First-principles data

Er2CoSi2 in C2/m, #12 by r2SCAN -> average Er Bader charge 1.46 e, average Co Bader charge -0.67 e, average Si Bader charge -1.13 e
YReB4 in Pbam, #55 by r2SCAN -> average Y Bader charge 1.77 e, average Re Bader charge 0.32 e, average B Bader charge -0.52 e
Sr2Rh4SnBi3 in P-4m2, #115 by r2SCAN -> average Sr Bader charge 1.42 e, average Rh Bader charge -0.78 e, average Sn Bader charge 0.25 e, average Bi Bader charge 0.01 e
C12H15N3S in P-1, #2 by r2SCAN+rVV10 -> average C Bader charge 0.14 e, average H Bader charge 0.10 e, average N Bader charge -1.02 e, average S Bader charge -0.07 e
Na2PaU2S6 in C2/m by r2SCAN+rVV10 -> average Na Bader charge 0.87 e, average Pa Bader charge 2.15 e, average U Bader charge 1.94 e, average S Bader charge -1.29 e
Ca4AlSn3 in I4/mcm, #140 by r2SCAN -> average Ca Bader charge 1.32 e, average Al Bader charge 0.55 e, average Sn Bader charge -1.95 e
CdC2H3PO3·H2O in Pmn2_1, #31 by r2SCAN+rVV10 -> average Cd Bader charge 1.42 e, average H Bader charge 0.30 e, average C Bader charge -0.41 e, average P Bader charge 3.67 e, average O Bader charge -1.44 e
DyCo6Ge6 in P6/mmm by r2SCAN -> average Dy Bader charge 1.52 e, average Co Bader charge -0.14 e, average Ge Bader charge -0.12 e